Simulation summary

orthorhombic AgHgSCl [Pmma, no. 51] by BEEF-vdW => cell volume (Z = 4) 448.5 Å³
zinc-blende GaAs [F-43m] by vdW-DF3-opt1 => cell volume 180.6 Å³, number of formula units Z 4
Ni3P [I-4] by MACE-MPA-0 (machine-learned potential) => cell volume (32 atoms) 351.1 Å³, volume per atom 10.97 Å³
monoclinic Rb2CePmS4 [P2/m, no. 10] by r2SCAN+rVV10 => cell volume 232.6 Å³, number of formula units Z 1, volume per atom 29.07 Å³
tetragonal Sr2TiSnO6 [P4/mmm, no. 123] by PET-OMAD-S+D3(BJ) (machine-learned potential) => cell volume (Z = 1) 123.4 Å³
trigonal ScCuS2 [P3m1, no. 156] by SevenNet-0+D3(BJ) (machine-learned potential) => cell volume (4 atoms) 70.55 Å³
monoclinic TaW4Mo [P2_1/m, no. 11] by r2SCAN+rVV10 => cell volume (Z = 2) 192.3 Å³
orthorhombic Ga3AlPBi3 [Amm2, no. 38] by PBEsol => cell volume (Z = 2) 458.5 Å³
tetragonal La2Ni3ZnSi4 [P-4m2, no. 115] by r²SCAN => cell volume (Z = 1) 165.4 Å³, volume per atom 16.54 Å³
tetragonal Ag2HgSnS4 [I-42m, no. 121] by r2SCAN+rVV10 => cell volume (Z = 2) 389.0 Å³, volume per atom 24.31 Å³
Ca2Sc2O5 [P-3m1] by r2SCAN+rVV10 => cell volume (Z = 2) 223.6 Å³
orthorhombic Y2RuNiZn [Imm2, no. 44] by PET-OMat-S (machine-learned potential) => cell volume 192.9 Å³, number of formula units Z 2
orthorhombic Sr2AgAu2 [Immm, no. 71] by r²SCAN => cell volume 265.9 Å³, number of atoms in the cell 10
trigonal In2AlN3 [P-3m1, no. 164] by PBEsol => cell volume 133.7 Å³, number of atoms in the cell 12
orthorhombic MnFeB2 [Amm2, no. 38] by r²SCAN => cell volume 66.48 Å³, number of atoms in the cell 8
triclinic CaMg2ZnBi2N6 [P1, no. 1] by PBEsol => cell volume 180.6 Å³, number of formula units Z 1, volume per atom 15.05 Å³